Calculated properties

crystal & space group & method & cell volume V [Å³] & number of atoms in the cell \\
\hline
NiZn & Cmcm, no. 63 & r2SCAN & 95.12 & 8 \\